First-principles data

formula, functional, valence-band edge of In0.3125Ga0.6875P above that of ZnSe0.75Te0.25 [eV], calculated band gap of In0.3125Ga0.6875P [eV], calculated band gap of ZnSe0.75Te0.25 [eV]
In0.3125Ga0.6875P/ZnSe0.75Te0.25 heterostructure grown on Ge(110), HSE06 + SOC, 0.0310, 1.93, 1.95